First-principles data

| formula | symmetry | method | band gap by r2SCAN with spin-orbit coupling [eV] |
|---|---|---|---|
| delta-TaN | Fm-3m | r²SCAN with spin-orbit coupling | 0.00 |